formula; space group; case; method; ΔEg (G₀W₀ − HSE06) [eV]
K2VAsO5; Pm; start: HSE06; derived from G0W0 from HSE06; 1.65
hexagonal cadmium dihydroxide; -; start: HSE06; derived from G0W0 from HSE06; 1.29
KCaBi; P4/nmm; start: HSE06; derived from G0W0 from HSE06; 0.48
orthorhombic BiCdS2Cl; Pnma, #62; -; derived from G0W0 from HSE06; 0.38